Compound & Symmetry & Theory & Result \\
\hline
yttrium hafnium phosphide (Y$_{3}$HfP$_{4}$) & Cmmm & r²SCAN & ⟨q$_{Bader}$⟩(Y) 1.81 e; ⟨q$_{Bader}$⟩(Hf) 1.93 e; ⟨q$_{Bader}$⟩(P) -1.84 e \\
Pt-Cu-In compound Pt$_{6}$CuIn & P4/mmm & r²SCAN & ⟨q$_{Bader}$⟩(Pt) -0.28 e; ⟨q$_{Bader}$⟩(Cu) 0.51 e; ⟨q$_{Bader}$⟩(In) 1.17 e \\
Y-Sc-Ga compound YScGa$_{4}$ & F$\bar{4}$3m & r²SCAN & ⟨q$_{Bader}$⟩(Y) 1.42 e; ⟨q$_{Bader}$⟩(Sc) 1.35 e; ⟨q$_{Bader}$⟩(Ga) -0.69 e \\
NaCo2AlF8 & P2/m, #10 & r2SCAN+U & ⟨q$_{Bader}$⟩(Na) 0.90 e; ⟨q$_{Bader}$⟩(Co) 1.57 e; ⟨q$_{Bader}$⟩(Al) 2.64 e; ⟨q$_{Bader}$⟩(F) -0.83 e \\
Al$_{2}$Si$_{2}$O$_{5}$(OH)$_{4}$ & P1 & r2SCAN+rVV10 & ⟨q$_{Bader}$⟩(Al) 2.60 e; ⟨q$_{Bader}$⟩(H) 0.61 e; ⟨q$_{Bader}$⟩(Si) 3.34 e; ⟨q$_{Bader}$⟩(O) -1.59 e \\
hafnium palladium arsenide (HfPd$_{7}$As$_{2}$) & I4/mmm & r²SCAN & ⟨q$_{Bader}$⟩(Hf) 1.88 e; ⟨q$_{Bader}$⟩(Pd) -0.29 e; ⟨q$_{Bader}$⟩(As) 0.08 e \\
La2PdS3 & C2/c & r2SCAN+rVV10 & ⟨q$_{Bader}$⟩(La) 1.89 e; ⟨q$_{Bader}$⟩(Pd) -0.22 e; ⟨q$_{Bader}$⟩(S) -1.19 e \\
manganese palladium germanide (MnPd$_{3}$Ge$_{2}$) & Pnma & r²SCAN & ⟨q$_{Bader}$⟩(Mn) 0.87 e; ⟨q$_{Bader}$⟩(Pd) -0.38 e; ⟨q$_{Bader}$⟩(Ge) 0.14 e \\
Ce$_{2}$PuO$_{4}$Te & P4/mmm & r2SCAN+U & ⟨q$_{Bader}$⟩(Ce) 2.04 e; ⟨q$_{Bader}$⟩(Pu) 2.42 e; ⟨q$_{Bader}$⟩(O) -1.31 e; ⟨q$_{Bader}$⟩(Te) -1.27 e \\
Sc-Pd-In compound Sc$_{4}$Pd$_{2}$In$_{5}$ & P2/m & r²SCAN & ⟨q$_{Bader}$⟩(Sc) 1.51 e; ⟨q$_{Bader}$⟩(Pd) -1.46 e; ⟨q$_{Bader}$⟩(In) -0.62 e \\
Sr-Ir-Pd-Ga compound Sr$_{2}$IrPdGa$_{4}$ & Amm2 & r²SCAN & ⟨q$_{Bader}$⟩(Sr) 1.37 e; ⟨q$_{Bader}$⟩(Ir) -1.55 e; ⟨q$_{Bader}$⟩(Pd) -1.13 e; ⟨q$_{Bader}$⟩(Ga) -0.02 e \\
FrTiPo$_{2}$ & C2/c & r2SCAN+rVV10 & ⟨q$_{Bader}$⟩(Fr) 0.77 e; ⟨q$_{Bader}$⟩(Ti) 1.29 e; ⟨q$_{Bader}$⟩(Po) -1.03 e \\
C$_{5}$H$_{3}$NO$_{5}$ & C2/c & r2SCAN+rVV10 & ⟨q$_{Bader}$⟩(C) 0.65 e; ⟨q$_{Bader}$⟩(H) 0.33 e; ⟨q$_{Bader}$⟩(O) -0.91 e; ⟨q$_{Bader}$⟩(N) 0.30 e \\
W-Mo compound WMo$_{3}$ & Fm$\bar{3}$m & r²SCAN & ⟨q$_{Bader}$⟩(W) -0.20 e; ⟨q$_{Bader}$⟩(Mo) 0.07 e \\
vanadium iridium gallium carbide (V$_{4}$IrGaC$_{2}$) & P$\bar{6}$m2 & r²SCAN & ⟨q$_{Bader}$⟩(V) 1.29 e; ⟨q$_{Bader}$⟩(Ir) -1.02 e; ⟨q$_{Bader}$⟩(Ga) -0.62 e; ⟨q$_{Bader}$⟩(C) -1.77 e \\
lanthanum cobalt germanide (La$_{3}$CoGe$_{2}$) & Pnma & r²SCAN & ⟨q$_{Bader}$⟩(La) 1.28 e; ⟨q$_{Bader}$⟩(Co) -0.67 e; ⟨q$_{Bader}$⟩(Ge) -1.59 e \\
YAuZn & P63/mmc & r²SCAN & ⟨q$_{Bader}$⟩(Y) 1.76 e; ⟨q$_{Bader}$⟩(Au) -1.60 e; ⟨q$_{Bader}$⟩(Zn) -0.16 e \\
K3La3ZrS8 & R-3m & r2SCAN+rVV10 & ⟨q$_{Bader}$⟩(K) 0.82 e; ⟨q$_{Bader}$⟩(La) 1.92 e; ⟨q$_{Bader}$⟩(Zr) 2.23 e; ⟨q$_{Bader}$⟩(S) -1.31 e \\
C$_{8}$H$_{9}$F$_{8}$N$_{4}$NiSb & P4/nmm & r2SCAN+rVV10 & ⟨q$_{Bader}$⟩(Ni) 1.34 e; ⟨q$_{Bader}$⟩(Sb) 3.39 e; ⟨q$_{Bader}$⟩(C) 0.57 e; ⟨q$_{Bader}$⟩(N) -1.30 e; ⟨q$_{Bader}$⟩(H) 0.21 e; ⟨q$_{Bader}$⟩(F) -0.74 e \\
Sc6CoZn3 & P21/m & r²SCAN & ⟨q$_{Bader}$⟩(Sc) 1.29 e; ⟨q$_{Bader}$⟩(Co) -2.49 e; ⟨q$_{Bader}$⟩(Zn) -1.76 e \\
BaPd6In6 & Immm & r²SCAN & ⟨q$_{Bader}$⟩(Ba) 1.15 e; ⟨q$_{Bader}$⟩(Pd) -0.55 e; ⟨q$_{Bader}$⟩(In) 0.36 e \\
Zr-Ni-In compound ZrNiIn & Pmma & r²SCAN & ⟨q$_{Bader}$⟩(Zr) 1.48 e; ⟨q$_{Bader}$⟩(Ni) -1.15 e; ⟨q$_{Bader}$⟩(In) -0.33 e \\
europium nickel phosphide (Eu$_{2}$Ni$_{12}$P$_{7}$) & P$\bar{6}$ & r²SCAN & ⟨q$_{Bader}$⟩(Eu) 1.34 e; ⟨q$_{Bader}$⟩(Ni) 0.13 e; ⟨q$_{Bader}$⟩(P) -0.61 e \\
MgNbO$_{3}$F & C2/m & r²SCAN & ⟨q$_{Bader}$⟩(Mg) 1.78 e; ⟨q$_{Bader}$⟩(Nb) 2.81 e; ⟨q$_{Bader}$⟩(O) -1.24 e; ⟨q$_{Bader}$⟩(F) -0.87 e \\
Hf-Zr-Ti-In compound HfZrTiIn & P4/nmm & r²SCAN & ⟨q$_{Bader}$⟩(Hf) 0.28 e; ⟨q$_{Bader}$⟩(Zr) 0.54 e; ⟨q$_{Bader}$⟩(Ti) 0.55 e; ⟨q$_{Bader}$⟩(In) -1.37 e \\
AuRhSe4 & P2/m & r²SCAN & ⟨q$_{Bader}$⟩(Au) 0.16 e; ⟨q$_{Bader}$⟩(Rh) 0.33 e; ⟨q$_{Bader}$⟩(Se) -0.12 e \\
K$_{8}$AuI$_{3}$Br$_{4}$ & R$\bar{3}$m & r2SCAN+rVV10 & ⟨q$_{Bader}$⟩(K) 0.83 e; ⟨q$_{Bader}$⟩(Au) -0.81 e; ⟨q$_{Bader}$⟩(I) -0.81 e; ⟨q$_{Bader}$⟩(Br) -0.84 e \\
holmium copper sulfide (HoCuS$_{2}$) & Pnma & r²SCAN & ⟨q$_{Bader}$⟩(Ho) 1.95 e; ⟨q$_{Bader}$⟩(Cu) 0.49 e; ⟨q$_{Bader}$⟩(S) -1.22 e \\
Hf-Pt-Zn compound Hf$_{3}$Pt$_{12}$Zn & P4/mmm & r²SCAN & ⟨q$_{Bader}$⟩(Hf) 2.00 e; ⟨q$_{Bader}$⟩(Pt) -0.56 e; ⟨q$_{Bader}$⟩(Zn) 0.76 e \\
Sc-Cu-Zn-Ga compound ScCu$_{4}$ZnGa$_{2}$ & R$\bar{3}$m & r²SCAN & ⟨q$_{Bader}$⟩(Sc) 1.55 e; ⟨q$_{Bader}$⟩(Cu) -0.39 e; ⟨q$_{Bader}$⟩(Zn) 0.21 e; ⟨q$_{Bader}$⟩(Ga) -0.09 e \\
Ce$_{2}$Ge$_{3}$O$_{9}$ & P$\bar{1}$ & r2SCAN+U & ⟨q$_{Bader}$⟩(Ce) 2.24 e; ⟨q$_{Bader}$⟩(Ge) 2.49 e; ⟨q$_{Bader}$⟩(O) -1.33 e \\
Sr-Mg-Pt-Sn compound Sr$_{2}$MgPt$_{4}$Sn$_{3}$ & P$\bar{4}$m2 & r²SCAN & ⟨q$_{Bader}$⟩(Sr) 1.45 e; ⟨q$_{Bader}$⟩(Mg) 1.54 e; ⟨q$_{Bader}$⟩(Pt) -1.45 e; ⟨q$_{Bader}$⟩(Sn) 0.46 e \\